Calculations on Bi1 O6 Pb2 Sc1 (P21/c) with PBEsol yield a directional harmonic mean hole mass ⟨1/m_h*⟩⁻¹ of 2.167 m0, a Hill shear modulus of 59.41 GPa, an E_VRH of 156.3 GPa, an isotropic Poisson ratio (VRH) of 0.316 and a polycrystalline longitudinal elastic wave velocity v_l of 4.923 km/s. With r2SCAN+D3(BJ), we obtain for C5 Fe1 O5 (C2/c) (remark: doubtful) a directional harmonic mean hole mass ⟨1/m_h*⟩⁻¹ of 6.390 m0. Calculations on holes trapped by the film itself in Ge20As30Se50 glass (at.%) with HSE06 (remark: this method missed its lab check; a learned potential made the glass) yield a standard deviation of the site distribution of vertical levels for the +1 to 0 transition, referenced to the valence band top of 0.32 eV. Calculations on Ag1 Cl2 F4 Fr1 Sn1 (C2) with TASK yield a computed bandgap of 4.3 eV. Calculations on C5 Cr1 Mo2 Si2 (P3m1) with LDA yield a volume of 11 A^3/atom. Calculations on Ba2 Np1 O6 Pb1 (C2/m) with r2SCAN+U yield a mean net atomic charge of Ba from Bader analysis of 1.60 e, a mean net atomic charge of Pb from Bader analysis of 1.39 e, a mean net atomic charge of Np from Bader analysis of 2.75 e and a mean net atomic charge of O from Bader analysis of -1.22 e. With HSE06, we obtain for a (100)-oriented Au8 In1 surface (C2/m) (4.3 Å thin film) (remark: doubtful) a work function φ of 4.9 eV. Calculations on a (112)-oriented Bi14 Mo1 O24 surface (P1) (terminated by BiO over Bi2O2 and BiO3, from the bulk band edges) with HSE06 yield a surface ionization energy of 5.8 eV.